[r²SCAN] orthorhombic TiRu3P2 (Pmc21), Ru-99 Mossbauer data: mean isomer shift δ with respect to metallic ruthenium = -0.42 mm/s